DFT results

formula	symmetry	case	theory	remark	electron effective mass m* [m_0]
GaInBP3	P3m1	-	PBE	doubtful: the gap is so narrow that the bands may be inverted	0.15
YGaN2	P3m1	-3% biaxial strain in the (0001) plane	PBEsol	-	0.17
LaBi3Sc2Al2O12	P-4	-	PBEsol	-	0.39
CaMg3Cl8	C2/m	-	PBE+D3(BJ)	-	0.40
CdI2-type hafnium(IV) sulfide	-	-	PBE+D3(BJ)	-	0.56
Ba2NCl	R-3m	-	PBEsol	-	0.56
Na2CdGeO4	Pc	-	r2SCAN	-	0.39
GaAlPSb	Pmm2	-	PBEsol	doubtful: the gap is so narrow that the bands may be inverted	0.15
Dion–Jacobson layered perovskite rubidium calcium tantalate	-	-	r2SCAN	-	0.45
delafossite copper indium oxide	R-3m	-	LDA	-	0.51
common salt (NaCl)	-	-	PBEsol	-	0.39
GeSi3	P3m1	uniaxially strained by -1% along [0001]	GFN1-xTB (tight binding)	-	0.30